intermetallic Zn3Al (R-3m) by HSE06 -> calculated band gap 0.00 eV
4H-carborundum, H_i defect by HSE06 -> transition level above valence band (+1/-1) 1.77 eV, transition level below conduction band (+1/-1) 1.37 eV
Sr2YCu2CoO7 (Fmmm) by r²SCAN+U -> electrons per atom (filled shells, Y 4d) 1.2, band centre from the valence band top (filled shells, Y 4d) -3.44 eV, electrons per atom (filled shells, Cu 3d) 9.2, band centre from the valence band top (filled shells, Cu 3d) -3.80 eV, electrons per atom (filled shells, Co 3d) 6.9, band centre from the valence band top (filled shells, Co 3d) -4.22 eV
HgMn3Se3Te (P3m1) by r²SCAN+rVV10 (remark: not the ground state) -> magnetic moment 1.88 μB/atom
intermetallic NbNi4Rh(1 1 0) (F-43m), top layer half a layer of Ni, then NbNi2Rh by r2SCAN -> outer atoms move out from slab middle (Ni) -0.12 Å
Rb6BrCl5 (C2/m) by r²SCAN+SOC -> r2SCAN gap with the coupling 5.29 eV
PbF4 (lead(IV) fluoride) (I4/mmm) by r2SCAN (remark: the crystal is unstable) -> energy to give off F2 1.89 eV per molecule
L10 VIr (P4/mmm), +5.4% shear strain between [110] and [001] by TASK -> density of states within about 0.2 eV of the Fermi level 1.010 states/eV per atom, mean Fermi velocity 4.615 10⁵ m/s